Simulation summary

formula & space group & method & result \\
\hline
TcO3F & P21/c & r2SCAN+rVV10 & average Bader charge of Tc 2.70 e; average Bader charge of O -0.68 e; average Bader charge of F -0.66 e \\
Rb2HgF5 & C2/c & r2SCAN & average Bader charge of Rb 0.92 e; average Bader charge of Hg 1.60 e; average Bader charge of F -0.69 e \\
Y$_{2}$CuGa & Fm$\bar{3}$m & r2SCAN & average Bader charge of Y 1.53 e; average Bader charge of Cu -1.27 e; average Bader charge of Ga -1.80 e \\
Ti$_{3}$Ni$_{4}$As$_{4}$ & Pm & r2SCAN & average Bader charge of Ti 1.44 e; average Bader charge of Ni -0.18 e; average Bader charge of As -0.90 e \\
TiPd8Al2 & Immm & r2SCAN & average Bader charge of Ti 1.58 e; average Bader charge of Pd -0.68 e; average Bader charge of Al 1.91 e \\
CsSr$_{2}$Br$_{5}$ & Immm & r2SCAN+rVV10 & average Bader charge of Cs 0.86 e; average Bader charge of Sr 1.59 e; average Bader charge of Br -0.81 e \\
K5AtCl4 & R-3m & r2SCAN+rVV10 & average Bader charge of K 0.84 e; average Bader charge of At -0.79 e; average Bader charge of Cl -0.85 e \\
LaRh$_{2}$In$_{2}$ & P4/nmm & r2SCAN & average Bader charge of La 1.63 e; average Bader charge of Rh -1.04 e; average Bader charge of In 0.22 e \\
Rb2Y2USe6 & C2/m, monoclinic & r2SCAN+rVV10 & average Bader charge of Rb 0.81 e; average Bader charge of Y 1.97 e; average Bader charge of U 2.01 e; average Bader charge of Se -1.26 e \\
Sr3Mg4In2 & C2/m & r2SCAN & average Bader charge of Sr 1.26 e; average Bader charge of Mg 0.34 e; average Bader charge of In -2.42 e \\
SrSe$_{2}$ & I4/mcm & r2SCAN+rVV10 & average Bader charge of Sr 1.50 e; average Bader charge of Se -0.75 e \\
SrLaCoFeO6 & Cm & r2SCAN+U & average Bader charge of Sr 1.62 e; average Bader charge of La 2.18 e; average Bader charge of Co 1.66 e; average Bader charge of Fe 1.93 e; average Bader charge of O -1.23 e \\